[DFT-r2SCAN] Mn4N in Pm-3m, -1.5% biaxial strain in the (110) plane (remark: doubtful): orbital moment of the most magnetic element = 0.001 μ_B, E(ε) − E(0) = 3.638 meV atom⁻¹, average in-plane normal stress (+ tensile, − compressive) = -3.454 GPa